formula & symmetry & theory & result \\
\hline
HgInTeCl3 & P21/m & optB86b-vdW & unit cell volume (12 atoms) 343.6 Å³; volume per atom 28.63 Å³ \\
Ag2SiO3(O2) & P2_1, No. 4 & r2SCAN & unit cell volume 204.8 Å³; number of formula units Z 2; volume per atom 12.80 Å³ \\
AlInGa4P2Sb4 & Cm, No. 8 & PBEsol & volume of the unit cell (24 atoms) 640.5 Å³; volume per atom 26.69 Å³ \\
ordered NbAs0.125P0.875 & Cmm2, No. 35 & SevenNet-0 (machine-learned potential) & volume of the unit cell (32 atoms) 526.4 Å³ \\
Cs2AgHgCl5 & Cmc2_1, No. 36 & r2SCAN+rVV10 & unit cell volume (Z = 4) 1133 Å³ \\
ScIn2N3 & Immm, No. 71 & LAK & unit-cell volume (12 atoms) 151.1 Å³ \\
Sc2GaAlO6 & P-6m2, No. 187 & PBEsol & cell volume 106.5 Å³; number of formula units Z 1 \\
FeCu2Au & R-3m & LDA & unit-cell volume (hexagonal axes) 151.9 Å³; number of atoms in the cell 12; volume per atom 12.66 Å³ \\
rock-salt CsF & Fm-3m & PBEsol & unit cell volume (Z = 4) 211.4 Å³ \\
W2TiN3 & P-6m2, No. 187 & PBEsol & unit-cell volume (6 atoms) 59.30 Å³ \\
BaPdCuAl5 & Imm2, No. 44 & r2SCAN & cell volume V (Z = 2) 308.5 Å³ \\
CaIr2Be2 & I4/mmm & r2SCAN & volume of the conventional unit cell 150.9 Å³; number of formula units Z 2 \\
SrO & P6_3/mmc, No. 194 & HSE06 & unit-cell volume (20 atoms) 342.4 Å³ \\
KLaTi2O6 & I-42m, No. 121 & BLYP & cell volume V (20 atoms) 251.5 Å³ \\
O3-type NaCoO2 & - & PET-MAD-S 1.6+D3(BJ) (machine-learned potential) & unit cell volume (hexagonal axes, 12 atoms) 109.9 Å³ \\
AgSbI4 & P2/m & r2SCAN+rVV10 & cell volume 661.9 Å³; number of formula units Z 3 \\